{"formula": "monoclinic BaSe2O5(010) surface", "sg": "P21/c, #14", "case": "outermost layer O, subsurface Ba, from the bulk band edges", "xc": "DFT-HSE06", "surface EA [eV]": 2.05}